{"compound": "Bi2Te3", "space_group": "P-3m1", "method": "vdW-DF-cx", "unit cell volume (5 atoms) [Å³]": 173.8}
{"compound": "rhombohedral Na4Sb3AsSe8", "space_group": "R-3m", "method": "r2SCAN+rVV10", "unit cell volume (hexagonal axes, 48 atoms) [Å³]": 1187}
{"compound": "rhombohedral AlIn3O6", "space_group": "R3", "method": "PET-OMAD-S (machine-learned potential)", "unit cell volume (hexagonal axes) [Å³]": 347.1, "number of formula units Z": 3}
{"compound": "Au2AgCu2Zn2", "space_group": "C2/m", "method": "HSE06 hybrid DFT", "unit cell volume (14 atoms) [Å³]": 210.6}
{"compound": "monoclinic HgInGaSe4", "space_group": "C2", "method": "GGA-PBEsol", "unit cell volume (14 atoms) [Å³]": 371.1}
{"compound": "LaLuO3", "space_group": "P3m1", "method": "GGA-PBE", "unit cell volume (5 atoms) [Å³]": 73.22, "volume per atom [Å³]": 14.64}
{"compound": "monoclinic cobalt chloride", "space_group": "C2/m", "method": "rVV10", "unit cell volume [Å³]": 124.0, "number of atoms in the cell": 6}
{"compound": "tetragonal ordered CaZr0.5Ti0.5O3", "space_group": "P4mm", "method": "GGA-PBEsol", "unit cell volume (10 atoms) [Å³]": 130.3, "volume per atom [Å³]": 13.03}
{"compound": "perovskite potassium zinc fluoride", "method": "GGA-PBEsol", "unit cell volume (5 atoms) [Å³]": 66.83}
{"compound": "monoclinic LaCu2O4", "space_group": "C2/c", "method": "r2SCAN meta-GGA", "unit cell volume [Å³]": 336.6, "number of formula units Z": 4}
{"compound": "cubic VCoAs", "space_group": "F-43m", "method": "r2SCAN meta-GGA", "unit cell volume [Å³]": 166.9, "number of formula units Z": 4, "volume per atom [Å³]": 13.91}
{"compound": "orthorhombic EuIrSn2", "space_group": "Cmcm", "method": "DFT-LDA", "unit cell volume (Z = 4) [Å³]": 346.6}
{"compound": "LaPtPdAl2", "space_group": "P4/nmm", "method": "MS-PBEl", "unit cell volume (Z = 2) [Å³]": 195.0}
{"compound": "tetragonal RhPd2Be3", "space_group": "P4/mmm", "method": "r2SCAN meta-GGA", "unit cell volume (Z = 1) [Å³]": 65.52}
{"compound": "orthorhombic Gd3Mg2Si3O11N", "space_group": "F222", "method": "r2SCAN meta-GGA", "unit cell volume (320 atoms) [Å³]": 3622}
{"compound": "hexagonal NaBaP", "space_group": "P63/mmc", "method": "HSEsol", "unit cell volume [Å³]": 165.5, "number of atoms in the cell": 6}
{"compound": "monoclinic Mg2AgAu3Cd10", "space_group": "Cm", "method": "GGA-PBEsol", "unit cell volume [Å³]": 628.8, "number of atoms in the cell": 32, "volume per atom [Å³]": 19.65}
{"compound": "tetragonal La3CoBi", "space_group": "I4/mcm", "method": "r2SCAN+rVV10", "unit cell volume [Å³]": 595.0, "number of atoms in the cell": 20}
{"compound": "Ti4PbSiN2", "space_group": "P2/m", "method": "HSE06 hybrid DFT", "unit cell volume (Z = 1) [Å³]": 109.1, "volume per atom [Å³]": 13.64}
{"compound": "triclinic Ba2MnAlN3", "space_group": "P-1", "method": "r2SCAN meta-GGA", "unit cell volume (Z = 2) [Å³]": 243.7}
{"compound": "monoclinic ordered Al0.75Ga0.25P", "space_group": "Pm", "method": "r2SCAN meta-GGA", "unit cell volume [Å³]": 164.0, "number of atoms in the cell": 8}
{"compound": "wurtzite indium antimonide", "method": "GGA-PBE", "unit cell volume [Å³]": 146.0, "number of formula units Z": 2}
{"compound": "cubic ScNi4Zn", "space_group": "F-43m", "method": "r2SCAN meta-GGA", "unit cell volume (Z = 4) [Å³]": 299.0}
{"compound": "Na2TiMoO6", "space_group": "R3", "method": "r2SCAN meta-GGA", "unit cell volume (hexagonal axes) [Å³]": 338.4, "number of atoms in the cell": 30}